Ac2CuUS6 (space group C2/m) was studied in DFT (r2SCAN), where its unit cell volume (Z = 2) equals 483.6 Å³.
tetragonal Cu2HgSnTe4 (space group I-4) was studied in DFT (LDA), where its cell volume equals 459.4 Å³ and its number of atoms in the cell equals 16.